Calculated properties

Pt₄RuNb₅ (space group P4/mmm) by r2SCAN → ε2^inter(0.5 eV) 95, ε2^inter(0.75 eV) 63, ε2^inter(1 eV) 37, ε2^inter(1.25 eV) 35, ε2^inter(1.5 eV) 35, ε2^inter(2 eV) 33
Al₃CuNiPt₃ (space group R3) by r2SCAN → DOS within ~0.4 eV of EF 0.406 states/eV per atom
CdK₃Br₅ (space group I4/mcm) by r2SCAN → r2SCAN band gap without spin-orbit coupling 3.34 eV
Rh₂MgSr₂ (space group Immm) by r2SCAN → position of the reflectivity dip 510 nm, R at the reflectance dip 44 %
ThP₂S₆ (space group P4₂/m), neutral point defect V(S) (2-fold site), 36-atom simulation cell, with respect to the elemental phases by MACE-MPA-0 (machine-learned potential) → defect formation energy 1.15 eV
Mo₂S₂SeTe (space group Cm) by PET-OMAD-S+D3(BJ) (machine-learned potential) → frequency of the lowest Γ-point optical mode (negative values denote imaginary frequencies) 102.6 cm^-1
SnGe₃O₈ (space group Immm), point defect Hᵢ by DD-RSH-CAM → (+/0) CTL above the VBM 4.64 eV, (+/0) CTL below the CBM 0.02 eV
ilmenite-type MgGeO₃ (space group R3̄) by PBEsol, with HSE06's band energies → acoustic-phonon contribution to the hole resistivity, to the nearest 5% 10 %, momentum scattering time of holes 9 fs, c-axis hole mobility (tetragonal, trigonal or hexagonal crystal) 3 cm² V⁻¹ s⁻¹, full-matrix-element hole mobility along the axis where it is largest 7 cm² V⁻¹ s⁻¹, magnitude of the Seebeck coefficient at a hole concentration of 10¹⁸ cm⁻³ in that model 710 μV K⁻¹, HSE06 valence-band density-of-states mass 9.70 m_0
GeTe(112̄0) (R3m)/ZnGeP₂(110) (I4̄2d) heterojunction by r2SCAN+rVV10 with HSE06 band edges → ΔEc (film relative to the substrate) -0.490 eV
Zn₂HgTe₃(101) slab (space group Cc) by r2SCAN+rVV10 → surface energy 0.37 J m-2
ZrCo3Ge3 (space group Cmcm) by r2SCAN → magnetization M 0.41 μB per atom
ZrSrP₂(101̄4) slab (space group R3̄m), top layer P, then SrZr by r2SCAN → directionally averaged tensile surface stress 1.1 N/m
Cs2GeTe4 (space group Pnma) by HSE06+D3 → calculated Eg (direct) 0.99 eV, density 5.42 g/cc, formation energy with respect to competing phases -18 meV atom⁻¹ [experiment: Cs2GeTe4 (orthorhombic): density = 5.06 g/cm³ (single crystal, X-ray density from lattice parameters)]
monolayer MoSSe (S side down) on Cd(0001) by r2SCAN+rVV10 → unrelaxed interfacial cleavage energy 0.500 J m-2, vertical distance between the monolayer and the surface 3.07 Å, contact work function 3.86 eV, vacuum level with the sheet relative to that without it 0.0496 eV
BiAg₂O₃ (space group Pnn2) by HSE06 + spin-orbit coupling → intrinsic σ/τ at 900 K 0.00072 ×10¹⁸ per Ω m s
RuMg₂LiH₇ (space group P6₃/mmc), point defect V(Ru) by r2SCAN with HSE06 band edges (remark: further charges may be stable) → (2+/0) CTL above the VBM 2.81 eV, (2+/0) CTL below the CBM 1.74 eV, (0/2-) CTL above the VBM 3.53 eV, (0/2-) CTL below the CBM 1.01 eV
RbKCd2Cl4Br2 (space group I4/mmm) by r2SCAN → V/N 29.8 A^3/atom
ScBiSbO₆ (space group P3̄1c) by r2SCAN (remark: metallic, and in good metals electrons carry most of the heat) → B/G ratio 1.95, vl 6.08 km/s, shear-wave speed cs 3.35 km/s, average sound speed v_avg 3.74 km/s, Debye characteristic temperature 474 K, κ_min 1.3 W m⁻¹ K⁻¹
TaNbRhIr (space group I-4m2) by r2SCAN → ε2^inter(3 eV) 23, ε2^inter(5 eV) 12
Li₂CN₂ (space group I4/mmm), point defect V(N), growth conditions giving the lowest defect formation energy by r2SCAN with HSE06 band edges → defect formation enthalpy with the Fermi energy at midgap 0.87 eV
CeP₂Se₆ (space group P4₂/m) by HSE06 → calculated energy gap 1.41 eV
Cd₂GeSe₄ (space group I4̄2m) by HSE06 → calculated Eg (direct) 2.37 eV, calculated fundamental gap including spin–orbit effects 2.29 eV
C6H4N10S2Zn (space group C2/c), holes by HSE06 + spin-orbit coupling (remark: The holes are so heavy that they may hop rather than move in bands, which the calculation assumes) → S (900 K, doping 1e+18 cm⁻³) 818 μV K⁻¹, S (900 K, doping 1e+19 cm⁻³) 619 μV K⁻¹, S (900 K, doping 1e+20 cm⁻³) 421 μV K⁻¹, S (900 K, doping 1e+21 cm⁻³) 220 μV K⁻¹
AlMo₃Nb₃V (space group R3) by r2SCAN → density 8.270 g/cc, mean nearest-neighbour (NN) spacing 2.572 Å, cell parameter a 7.152 Å, unit-cell edge length c 8.764 Å, V-site bond length averaged over the 12 nearest neighbours 2.819 Å
inverse spinel SnZn₂O₄ (space group P4₁22), temperature: 300 by r2SCAN+rVV10 → maximum directional lattice thermal conductivity at 300 K from the Boltzmann transport equation with r2SCAN 10.44 W m⁻¹ K⁻¹, κL (avg., isotopically pure, 300 K, r2SCAN-BTE) 10.48 W m⁻¹ K⁻¹, four-phonon scattering fraction for heat-carrying modes at 300 K from the Boltzmann transport equation with r2SCAN 6.3 %, phonon mean-free-path at a normalised accumulated thermal conductivity of 0.5 at 300 K (Peierls–Boltzmann equation, r²SCAN) 187.9 nm, κL along a at 300 K (BTE, r2SCAN) 10.29 W m⁻¹ K⁻¹, phonon thermal conductivity along b at 300 K from r²SCAN Boltzmann transport calculations 10.29 W m⁻¹ K⁻¹
SnLaTe (space group I4/mmm) by r2SCAN+rVV10 → La 5d partial density of states at the Fermi level per eV per La atom 0.61, La 4f partial density of states at the Fermi level per eV per La atom 0.083, Sn 5s partial density of states at the Fermi level per eV per Sn atom 0.039, Sn 5p partial density of states at the Fermi level per eV per Sn atom 0.80, Te 5s partial density of states at the Fermi level per eV per Te atom 0.003, Te 5p partial density of states at the Fermi level per eV per Te atom 0.22
La3SeS2 (space group Immm) by r2SCAN+rVV10 → resistivity–mean free path product along the worst axis 14.1 ×10⁻¹⁶ Ω m²
PdCo₄Ni (space group P3m1) by PET-OMat-S (machine-learned potential) → modulus of rigidity (Hill average) 82.87 GPa, Hill-averaged Young's modulus 215.6 GPa, elastic stiffness coefficient c11 309.9 GPa, elastic stiffness coefficient c12 132.3 GPa, elastic stiffness coefficient c13 101.6 GPa, elastic stiffness coefficient c33 329.4 GPa
yavapaiite-type BaZrP₂O₈ by r2SCAN + spin-orbit coupling → valence-band spin-splitting energy 0.00 meV, k-linear spin-splitting coefficient of the valence band 0.00 eV Å, spin splitting of the conduction band 0.00 meV, coefficient α of the linear-in-k spin splitting in the conduction band 0.00 eV Å
CsK2Au3Bi2 (space group R-3m) by optPBE-vdW → formation enthalpy -0.45 eV atom⁻¹
Zn₄La₅Sr (space group P4/mmm) by r2SCAN → resistivity–mean free path product along the worst axis 265 ×10⁻¹⁶ Ω m², spin polarisation of the current 0.0 %
InAuS₂ (space group P6₃/mmc) by r2SCAN shifted to the HSE06 gap → calculated absorption edge offset above Eg 0.91 eV, direct absorption edge (α = 10 μm⁻¹) 3.32 eV, α_direct at λ = 589 nm 0.042 per μm, theoretical maximum power conversion efficiency of a 0.5 μm thick solar cell from direct absorption 8.1 %